Q: What does r2SCAN+rVV10 give for double-layer HgPSe3?
A: The normal stiffness is 47.7 GPa/nm, the shear stiffness is 10.5 GPa/nm and the gap between the layers' outermost nuclei is 2.519 Å.

Q: What does r2SCAN+rVV10 give for bilayer Td-MoTe2?
A: The normal stiffness is 44.2 GPa/nm, the shear stiffness is 15.6 GPa/nm and the gap between the layers' outermost nuclei is 3.04 Å.